formula  symmetry  theory  remark  result
CrLi2N3Sr  Pbca  r²SCAN  -  unit cell volume (56 atoms) 697.2 Å³
Br4RbTl3  Pm-3m  r²SCAN+rVV10  -  unit cell volume 294.5 Å³; number of atoms in the cell 8
Bi2Ni  P21/m  r²SCAN+rVV10  -  unit cell volume 146.8 Å³; number of formula units Z 2
Ga2Se4Sr  Cccm  r²SCAN+rVV10  -  unit cell volume (28 atoms) 743.1 Å³
CuF4Pb  I4/mcm  r²SCAN  -  volume of the conventional unit cell 352.8 Å³; number of formula units Z 4
CoFeGa2  P4/mmm  MACE-MPA-0 (machine-learned potential)  -  conventional cell volume 48.65 Å³; number of formula units Z 1
Cl4Ti  P2/c  rev-vdW-DF2  -  unit cell volume (10 atoms) 247.4 Å³
AsInSe3  Cmc21  HSE06+D3  -  volume of the conventional unit cell (20 atoms) 466.0 Å³; volume per atom 23.30 Å³
rhombohedral Bi  R-3m  MACE-MPA-0 (machine-learned potential)  -  cell volume (hexagonal axes) 221.8 Å³; number of atoms in the cell 6; volume per atom 36.97 Å³
FeTe2  Pa-3  r²SCAN+rVV10  -  unit-cell volume 283.7 Å³; number of atoms in the cell 12; volume per atom 23.64 Å³
Cu2HgIn2S4Se  Cm  r²SCAN  -  volume of the conventional unit cell 456.1 Å³; number of atoms in the cell 20; volume per atom 22.80 Å³
MgIr2Pb2  Pmmn  r²SCAN  -  conventional cell volume 203.8 Å³; number of atoms in the cell 10
Rb2CuRhF6  Fm-3m  r²SCAN  -  unit cell volume 574.5 Å³; number of atoms in the cell 40; volume per atom 14.36 Å³
N2TiZr  R-3m  DFT-LDA  -  unit-cell volume (hexagonal axes, 12 atoms) 124.1 Å³
AlInO3  R3m  PBE+D3(BJ)  -  conventional cell volume (hexagonal axes, Z = 3) 165.8 Å³
Fe3O4  Imma  r²SCAN+U  -  unit cell volume (28 atoms) 300.7 Å³; volume per atom 10.74 Å³
BaO6SnTi2  P4/mmm  GGA-PBE  -  volume of the unit cell 127.0 Å³; number of formula units Z 1; volume per atom 12.70 Å³
AuCoSn  I4/mmm  GGA-PBEsol  -  conventional cell volume 200.6 Å³; number of formula units Z 4
Nb5Rh  Cmmm  GGA-PBEsol  -  cell volume (Z = 2) 201.1 Å³
O4Sn2Ti  P42/mbc  r²SCAN+rVV10  -  unit cell volume 424.5 Å³; number of atoms in the cell 28; volume per atom 15.16 Å³
AgAl2O3Cl  Cm  optB88-vdW  -  unit cell volume (14 atoms) 208.3 Å³
HgSeSi  Pmn21  r²SCAN  -  unit cell volume 153.0 Å³; number of atoms in the cell 6
zinc-blende ZnS  F-43m  PET-OMat-S+D3(BJ) (machine-learned potential)  -  volume of the conventional unit cell (8 atoms) 155.7 Å³
LiNiO6Cl  P312  RPBE  -  cell volume V 94.72 Å³; number of formula units Z 1
LiS2Tm  R-3m  r²SCAN  -  unit-cell volume (hexagonal axes) 236.1 Å³; number of atoms in the cell 12
GeMnSeTe  R3m  GGA-PBE  not the ground state  volume of the conventional unit cell (hexagonal axes, 12 atoms) 289.7 Å³; volume per atom 24.14 Å³
BaMoO8P2  C2/m  r²SCAN  -  volume of the conventional unit cell 340.8 Å³; number of formula units Z 2
Ca2Ga2S4Se  P-3m1  HSE06+D3  -  unit cell volume 201.5 Å³; number of formula units Z 1; volume per atom 22.39 Å³
RbTcF6  Fm-3m  AM05  -  volume of the unit cell 831.7 Å³; number of atoms in the cell 32
N6Ta3TiV2  P-6  PET-OMAD-S (machine-learned potential)  -  unit cell volume 123.6 Å³; number of atoms in the cell 12; volume per atom 10.30 Å³
Ge2O6Ti  C2  r²SCAN  -  unit cell volume 271.8 Å³; number of formula units Z 2
Lu2Te3  Cmc21  r²SCAN+rVV10  -  volume of the unit cell 1307 Å³; number of formula units Z 8; volume per atom 32.68 Å³